According to r2SCAN+rVV10, glassy 60La2O3-40Ta2O5 (mol%) (remark: a learned potential made the glass) has an average Z*(La) of 4.25 e, an average Z*(O) of -2.46 e and an average Z*(Ta) of 5.39 e.

According to r2SCAN+rVV10, glassy 64.8SiO2-25.3ZnO-6Y2O3-3.8Na2O (mol%) (remark: a learned potential made the glass) has an average Z*(Na) of 1.13 e, an average Z*(O) of -1.74 e, an average Z*(Si) of 3.19 e, an average Z*(Y) of 3.56 e and an average Z*(Zn) of 1.99 e.

At the r2SCAN+rVV10 level, glassy Si29In14Te38Se19 (remark: a learned potential made the glass) shows an average Z*(In) of 2.35 e, an average Z*(Se) of -1.66 e, an average Z*(Si) of 1.67 e and an average Z*(Te) of -1.30 e.

According to r2SCAN+rVV10, amorphous Si93Al7 oxynitride with 72% N (remark: a learned potential made the glass) has an average Z*(Al) of 2.76 e, an average Z*(N) of -2.34 e, an average Z*(O) of -1.99 e and an average Z*(Si) of 3.28 e.

At the r2SCAN+rVV10 level, glassy B0.54Si0.46O1.153N0.384 (remark: a learned potential made the glass) shows an average Z*(B) of 2.13 e, an average Z*(N) of -1.91 e, an average Z*(O) of -1.66 e and an average Z*(Si) of 3.24 e.